Calculated properties

With HSE06, we obtain for CH8CuN2O5P2 (C2/c) a maximum absolute site-projected moment within Cu spheres of 0.79 μ_B.